DFT results

At the r2SCAN+rVV10 level, the (121) facet of orthorhombic barium zirconium oxide (BaZrO3) [Imma, no. 74] shows a γ_surf of 1.53 J/m^2.

According to N12-SX, orthorhombic AsAuNa2 [Cmcm, no. 63] has a computed bandgap energy of 0.61 eV.

At the r2SCAN+rVV10 with HSE06 band edges level, the tetragonal BaZrN2(001)/B1 lithium fluoride (100) heterointerface shows a valence band offset of the film with respect to the substrate of 5.14 eV and a conduction band offset of the film with respect to the substrate of -4.73 eV.

According to hybrid DFT (HSE06), Y_Ca in perovskite rubidium calcium hydride (12.5% Y-doped) has a computed largest spacing between adjacent energy levels near the Fermi level of 3.644 eV, a cell spin magnetic moment of 1 Bohr magnetons and a highest spin moment of any atom of 0.091 Bohr magnetons.

At the DFT (r2SCAN) level, MnP-type NiSi [Pnma] shows a product of resistivity and electron mean free path along the least favourable axis of 15.2 ×10⁻¹⁶ Ω m².

At the DFT (r2SCAN) level, Th2Cd3Pb3 [Pmmm] shows an interband contribution to ε2 at 0.5 eV of 101, an interband contribution to ε2 at 0.75 eV of 55, an interband contribution to ε2 at 1 eV of 38, an interband contribution to ε2 at 1.25 eV of 28, an interband contribution to ε2 at 1.5 eV of 21 and an interband contribution to ε2 at 2 eV of 16.

According to rev-vdW-DF2, a sheet of YAsS4 [P-1] (1 layer) has an energy of cleavage of 0.26 J/m^2.

According to r2SCAN+rVV10, C19H6F6O6 [P21] has a shortest C–H bond length of 1.08 Å, a shortest C–O bond length of 1.19 Å, a shortest C–F bond length of 1.34 Å and a distance between nearest carbon atoms of 1.37 Å.

According to DFT (r2SCAN), tetragonal NiPt5V4 [P4/mmm, no. 123] has a shortest Ni–Pt bond length of 2.66 Å, a shortest V–Pt bond length of 2.67 Å, a distance between nearest platinum atoms of 2.70 Å and a distance between nearest vanadium atoms of 2.70 Å.

In experiments on unstrained SnSe (α, Pnma), the band gap is 0.86 eV. At the hybrid DFT (HSE06) level, SnSe [P63mc] (on the lattice of GeSe) shows a computed bandgap energy of 0.00 eV.

According to DFT (r2SCAN), trigonal Al4Fe3Mn2 [P-3m1, no. 164] has a magnetization M of 1.49 μB per atom.

According to r2SCAN+rVV10, Ag2HgSnI6 [P1] has a shortest Hg–I bond length of 2.74 Å, a shortest Ag–I bond length of 2.76 Å and a shortest Sn–I bond length of 3.03 Å.